Computed values

| Compound | Space group | Method | Result |
|---|---|---|---|
| Ca₂GaOSr | P4/mmm, no. 123 | r2SCAN | abs(CQ) for Ca 4.52 MHz; frequency of the uppermost Ca NQR line 0.966 MHz; EFG Vzz (Ga) -3.63 ×10²¹ V/m²; quadrupole asymmetry parameter for gallium 0.00; abs(CQ) for Ga 15.0 MHz; frequency of the uppermost Ga NQR line 7.51 MHz |
| AlGa₂In | Pmmm, no. 47 | r2SCAN | abs(CQ) for Ga 6.91 MHz; frequency of the uppermost Ga NQR line 3.63 MHz; EFG Vzz (Al) 0.60 ×10²¹ V/m²; quadrupole asymmetry parameter for aluminum 0.41; abs(CQ) for Al 2.13 MHz; frequency of the uppermost Al NQR line 0.620 MHz |
| BST50 | P4/mmm, no. 123 | r2SCAN | abs(CQ) for Sr 3.15 MHz; frequency of the uppermost Sr NQR line 0.525 MHz; EFG Vzz (Ti) -0.083 ×10²¹ V/m²; quadrupole asymmetry parameter for titanium 0.00; abs(CQ) for Ti 0.495 MHz; frequency of the uppermost Ti NQR line 0.106 MHz |
| CaRh₂Si₂Sr | P4mm, no. 99 | r2SCAN | abs(CQ) for Ca 0.994 MHz; frequency of the uppermost Ca NQR line 0.213 MHz; EFG Vzz (Rh) -0.47 ×10²¹ V/m²; quadrupole asymmetry parameter for rhodium 0.38 |